DFT results

Within r²SCAN, Au1 In3 Y1 (No. 107) is found to have a Fermi-level density of states g(E_F) in the presence of SOC of 0.22 per eV per atom.
Sr2ZnTaO6 (P21/c) was studied in r²SCAN, where its Fermi-level density of states g(E_F) in the presence of SOC equals 0.34 per eV per atom.